## MgZr2 in R-3m, (01-12) surface, ending in half a plane of Mg over Zr
DFT (r2SCAN) results
surface energy per unit area: 1.49 J/m^2

## intermetallic Zr<sub>4</sub>NiCu(310) slab in I422, spin-restricted
DFT (r2SCAN) results
surface energy per unit area: 1.84 J/m^2

## Zn<sub>3</sub>Te<sub>2</sub>Se(13-3) slab in Cc
r2SCAN+rVV10 results
surface energy per unit area: 0.46 J/m^2

## FeB-type zirconium monosilicide(211) slab
DFT (r2SCAN) results
surface energy per unit area: 1.81 J/m^2